1. Pd<sub>2</sub>Sr<sub>2</sub>GeP [P-6m2, No. 187]: r2SCAN+rVV10 ΔH<sub>f</sub> -0.92 eV/atom
2. CdSiSe<sub>2</sub>S [C2/m, No. 12]: DFT-r2SCAN ΔH<sub>f</sub> -0.68 eV/atom
3. AgFe2Cl8 [C2/m]: r2SCAN+U ΔH<sub>f</sub> -0.88 eV/atom
4. BiTlPd<sub>3</sub>S<sub>2</sub> [R-3m, No. 166]: DFT-r2SCAN ΔH<sub>f</sub> -0.41 eV/atom
5. YPt2Ga2 [I4/mmm]: DFT-r2SCAN ΔH<sub>f</sub> -0.97 eV/atom
6. Cu2GeO4 [P4/nmm]: DFT-r2SCAN ΔH<sub>f</sub> -1.13 eV/atom
7. YRb<sub>3</sub>F<sub>6</sub> [Fm-3m, No. 225]: DFT-PBE ΔH<sub>f</sub> -3.27 eV/atom
8. Zn3Ga2 [R-3m]: DFT-PBEsol ΔH<sub>f</sub> 0.11 eV/atom
9. Ga<sub>7</sub>Zr<sub>9</sub> [P312, No. 149]: DFT-r2SCAN ΔH<sub>f</sub> -0.55 eV/atom
10. LiHB<sub>2</sub>O<sub>4</sub> [P1, No. 1]: DFT-r2SCAN ΔH<sub>f</sub> -2.25 eV/atom
11. CuYOS [P4/nmm, No. 129]: r2SCAN+rVV10 ΔH<sub>f</sub> -2.28 eV/atom
12. CrNaRbO<sub>4</sub> [P6<sub>3</sub>, No. 173]: r2SCAN+rVV10 ΔH<sub>f</sub> -2.10 eV/atom
13. Li<sub>4</sub>H<sub>3</sub>I [Pm-3m, No. 221]: DFT-PBEsol ΔH<sub>f</sub> -0.34 eV/atom
14. Rh<sub>5</sub>Sr<sub>2</sub>B<sub>4</sub> [Fmmm, No. 69]: DFT-r2SCAN ΔH<sub>f</sub> -0.64 eV/atom
15. ReMnCl<sub>6</sub> [R-3, No. 148]: r2SCAN+U ΔH<sub>f</sub> -1.11 eV/atom
16. MnGeF<sub>8</sub> [C2/m, No. 12]: r2SCAN+U ΔH<sub>f</sub> -2.46 eV/atom